{"compound": "Ga3LiTe5", "space_group": "P2_13, #198", "method": "r²SCAN+rVV10", "magnetic moment per formula unit [μB]": 0.00}
{"compound": "Co5Mn", "space_group": "Amm2, #38", "method": "r²SCAN", "remark": "another spin order may be lower", "total spin moment [μB per formula unit]": 11.49}
{"compound": "Sr5MoV4O15", "space_group": "C2/m", "method": "r²SCAN", "remark": "another spin order may be lower", "magnetic moment [μB per formula unit]": 6.0}
{"compound": "Na5KTe3", "space_group": "I-4m2, #119", "method": "r²SCAN+rVV10", "magnetic moment [μB/formula unit]": 0.00}
{"compound": "SbCr2AlO6", "space_group": "R3, #146", "method": "HSEsol", "remark": "another spin order may be lower", "net magnetic moment [μB/formula unit]": 6.0}
{"compound": "Mo3Zn2O8", "space_group": "P6_3mc, #186", "method": "r²SCAN", "magnetic moment [μB per formula unit]": 0.00}
{"compound": "Fe2Ge3", "space_group": "P-4c2", "method": "BEEF-vdW", "total spin moment [μB/formula unit]": 0.00}
{"compound": "Co2NbOsO7", "space_group": "Cc", "method": "PBE+U", "net magnetic moment [μB/formula unit]": 0.00}
{"compound": "LaMn2", "space_group": "Fd-3m", "method": "r²SCAN", "remark": "not the ground state", "net moment per formula unit [μB]": 6.23}
{"compound": "Ag2SeS4", "space_group": "Fmm2, #42", "method": "PBE", "total spin moment per formula unit [μB]": 0.00}
{"compound": "MnFeSnSb2P6O24", "space_group": "P1, #1", "method": "r²SCAN+U", "remark": "the magnetic order is undecided", "M_tot per f.u. [μB]": 1.00}
{"compound": "BaSi2O5", "space_group": "Pnma, #62", "method": "HSE06", "net magnetic moment [μB per formula unit]": 0.00}
{"compound": "TiOs3", "space_group": "Pm-3m", "method": "PBE", "total spin moment [μB/formula unit]": 0.00}
{"compound": "ScCuBa2O4", "space_group": "P4/mmm, #123", "method": "r²SCAN", "total spin moment [μB/formula unit]": 0.00}
{"compound": "Cu3Ti2Zr3", "space_group": "P6_3/mcm, #193", "method": "r²SCAN", "magnetic moment [μB/formula unit]": 0.00}
{"compound": "YAlGeO5", "space_group": "Pbam", "method": "r²SCAN", "net moment per formula unit [μB]": 0.00}
{"compound": "delafossite NiAgO2", "space_group": "R-3m, #166", "method": "r²SCAN", "remark": "the magnetic order is undecided", "M_tot [μB per formula unit]": 1.0}
{"compound": "Co2TiZr", "space_group": "P4/mmm, #123", "method": "r²SCAN", "magnetic moment [μB per formula unit]": 1.9}
{"compound": "Co4Cr", "space_group": "I4/m, #87", "method": "LDA", "total magnetic moment [μB/formula unit]": 2.30}
{"compound": "Ni8Fe4Pa", "space_group": "I4/mmm, #139", "method": "r²SCAN", "total magnetic moment per formula unit [μB]": 14.64}
{"compound": "cubic perovskite NiAgF3", "space_group": "Pm-3m, #221", "method": "v2-sregTM", "total magnetic moment [μB/formula unit]": 0.00}
{"compound": "FeSc2KO6", "space_group": "R-3, #148", "method": "PBEsol", "remark": "another spin order may be lower", "M_tot per f.u. [μB]": 3.0}
{"compound": "TmAsS", "space_group": "Pnma, #62", "method": "r²SCAN", "remark": "4f moments left out", "net moment [μB/formula unit]": 0.00}
{"compound": "HfCs2Se3", "space_group": "Cmcm, #63", "method": "r²SCAN+rVV10", "total magnetic moment per formula unit [μB]": 0.00}
{"compound": "AlPtCoMn", "space_group": "F-43m, #216", "method": "WC", "net magnetic moment [μB per formula unit]": 5.0}
{"compound": "HfMnIr", "space_group": "Imma", "method": "PBEsol", "total magnetic moment per formula unit [μB]": 0.00}
{"compound": "W2LiNaN2F8", "space_group": "C2, #5", "method": "r²SCAN", "magnetic moment [μB per formula unit]": 0.00}
{"compound": "Rh2Mn3Ca8", "space_group": "P4mm, #99", "method": "PBE", "magnetic moment per formula unit [μB]": 0.00}
{"compound": "InZr3", "space_group": "I4/mmm, #139", "method": "r²SCAN", "magnetic moment per formula unit [μB]": 0.00}
{"compound": "MnScNaCl6", "space_group": "P312, #149", "method": "HSE06", "remark": "another spin order may be lower", "M_tot per f.u. [μB]": 5.00}
{"compound": "RhCs3O4", "space_group": "I4/mmm, #139", "method": "r²SCAN", "remark": "another spin order may be lower", "net moment [μB/formula unit]": 2.0}
{"compound": "hexagonal Pu2O3", "method": "LDA+U", "remark": "other calculations of this phase find no net moment", "magnetic moment [μB/formula unit]": 10.0}